DFT results

- Zr<sub>2</sub>CrMn<sub>2</sub>Fe in C2/m: vdW-DF-cx (remark: doubtful; another spin order may be lower) magnetic moment 3.16 μB per formula unit
- LaMoN<sub>3</sub> in R3c: r2SCAN+rVV10 magnetic moment 0.00 μB per formula unit
- MgZr<sub>3</sub>Pd<sub>12</sub> in P4/mmm: r2SCAN magnetic moment 0.00 μB per formula unit
- Rb<sub>3</sub>CeAc<sub>2</sub>S<sub>6</sub> in C2/m: r2SCAN+rVV10 magnetic moment 1.00 μB per formula unit
- SrMn<sub>2</sub>Co<sub>2</sub>Ge<sub>3</sub> in P4mm: r2SCAN (remark: the magnetic order is undecided) magnetic moment 0.00 μB per formula unit
- gamma′-Ni<sub>3</sub>Al: r2SCAN magnetic moment 0.87 μB per formula unit
- HfVO4 in P21212: PBEsol (remark: another spin order may be lower) magnetic moment 1.00 μB per formula unit
- BiIrS<sub>3</sub> in R-3: r2SCAN+rVV10 magnetic moment 0.00 μB per formula unit
- La<sub>4</sub>Ni<sub>3</sub>Au in Pmm2: r2SCAN magnetic moment 0.00 μB per formula unit
- ThMgSbN in P4/nmm: r2SCAN magnetic moment 0.00 μB per formula unit
- Ba2CdB6O12 in R-3: r2SCAN magnetic moment 0.00 μB per formula unit
- Cu3Fe2IrO6 in C2/m: r2SCAN magnetic moment 0.00 μB per formula unit